Calculated properties

MACE-MPA-0 (machine-learned potential) gives Al4PN3 (No. 215) a unit cell volume of 100.7 Å³, a number of atoms in the cell of 8 and a volume per atom of 12.59 Å³.
DFT-r2SCAN gives K2TeCl4I2 (No. 139) a unit cell volume of 620.4 Å³ and a number of atoms in the cell of 18.
PET-OMat-S (machine-learned potential) predicts that Fe2Sr2OS2F2 (No. 139) has a unit cell volume of 307.5 Å³ and a number of atoms in the cell of 18.
DFT-r2SCAN predicts that Pb8Se3Te4S (No. 6) has a unit cell volume of 514.8 Å³, a number of formula units Z of 1 and a volume per atom of 32.18 Å³.
DFT-PBEsol gives MoSc3N4 (No. 13) a unit cell volume of 169.9 Å³, a number of atoms in the cell of 16 and a volume per atom of 10.62 Å³.
r2SCAN+U gives stannite-type copper manganese tin sulfide a unit cell volume (16 atoms) of 330.7 Å³.
r2SCAN+rVV10 predicts that BiSr2H (No. 123) has a unit cell volume of 123.8 Å³ and a number of formula units Z of 1.
DFT-PBEsol gives ordered Cd0.5Zn0.5Se0.375Te0.625 (No. 6) a unit cell volume (16 atoms) of 458.8 Å³.